First-principles data

r2SCAN+rVV10 with HSE06 band edges gives the F-43m BeS (111)B/Fd-3m Ge (111) heterojunction, lattice match 2 a barrier height for holes going from BeS to Ge of -2.21 eV and a barrier height for electrons going from Ge to BeS of 1.20 eV. r2SCAN+U predicts that Sr3WO6 [No. 88] (spin-restricted) has a heat of formation of -2.98 eV per atom. r2SCAN+rVV10 predicts that PbSn3S6 [P21/m] has an electric field gradient Vzz at Pb of 26.3 ×10²¹ V/m² and an EFG asymmetry parameter η at the Pb site of 0.44. r2SCAN meta-GGA predicts that CaRu2B2 [No. 139] has a G-modulus of 48.4 GPa, an E of 126 GPa, a Poisson ratio (ν) of 0.30, a ρ of 5.65 g/cc, a bulk modulus of elasticity of 93.8 GPa and a universal anisotropy of 5.1. r2SCAN meta-GGA predicts that CoAuAl2 [No. 123] has a Co 3d partial density of states at the Fermi level per eV per Co atom of 0.20, an Au 5d partial density of states at the Fermi level per eV per Au atom of 0.056 and an Al 3p partial density of states at the Fermi level per eV per Al atom of 0.13. HSE06 hybrid DFT predicts that the (101) surface of TaNb9 [No. 123] (thickness t = 9.6 Å) has a computed bandgap energy of 0.00 eV. r2SCAN+rVV10 predicts that BiInTe [No. 11] has a computed bandgap energy of 0.53 eV. r2SCAN + SOC gives V2Ni3Ru [Cmmm] an orbital magnetic moment of vanadium with spins along the b axis of -0.007 μ_B and a V orbital moment for magnetization along the c axis of -0.008 μ_B. r2SCAN meta-GGA gives Y4N2Te2Se [No. 12] a heat of formation of -1.87 eV per atom. r2SCAN+rVV10 and r2SCAN predicts that beta-SeO2 [No. 26] has a maximum thickness-shear-mode (TSM) coupling coefficient k² of 23.3 %, a maximum e31,f of a clamped film of 0.49 C/m² and a largest energy harvesting figure of merit e31,f²/ε of 3.0 GPa. r2SCAN meta-GGA predicts that MgK2SnS4 [No. 111] has a V/N of 29.9 Å^3/atom. r2SCAN+rVV10 predicts that C14H17NO2S3 [P-1] has a first-neighbor distance r(C–H) of 1.08 Å, a NN C–C separation of 1.39 Å, a first-neighbor distance r(C–N) of 1.39 Å, a first-neighbor distance r(O–S) of 1.43 Å and a first-neighbor distance r(C–S) of 1.65 Å. r2SCAN meta-GGA predicts that HfGeS [I4/mmm] has a reflectance dip wavelength of 610 nm and a reflectivity at the dip wavelength of 35 %. r2SCAN+rVV10 with HSE06 band edges predicts that a Fm-3m NiSi2 (111) contact on P2/c LuTaO4 (010) (remark: this method failed a lab check: a barrier's change between two metals on one substrate) has a φBn of 0.52 eV and a φBp of 5.19 eV. HSE06 hybrid DFT predicts that Tl2CdGeS4 [No. 121] has a computed lowest direct bandgap of 1.62 eV, a computed band gap with SOC of 1.40 eV, a ρ of 5.84 g/cc and an E_hull (compound itself excluded from the hull) of 28 meV atom⁻¹. r2SCAN meta-GGA predicts that Ag5PdSe5 [C2/m] has an interband contribution to ε2 at 0.5 eV of 40, an interband contribution to ε2 at 0.75 eV of 30, an interband contribution to ε2 at 1 eV of 18, an interband contribution to ε2 at 1.25 eV of 15, an interband contribution to ε2 at 1.5 eV of 12 and an interband contribution to ε2 at 2 eV of 9.4.